DFT results

Ca2HgSb [Amm2] by r2SCAN+rVV10 -> worst-axis ρ0λ 156 ×10⁻¹⁶ Ω m²
Ca2Pt7CuP3 [I-4m2] by r2SCAN -> worst-axis ρ0λ 77.3 ×10⁻¹⁶ Ω m²
Ba2In2Ge [C2/m] by r2SCAN -> worst-axis ρ0λ 95.4 ×10⁻¹⁶ Ω m²
MgPd4Ga2 [Cc] by r2SCAN -> worst-axis ρ0λ 22.3 ×10⁻¹⁶ Ω m²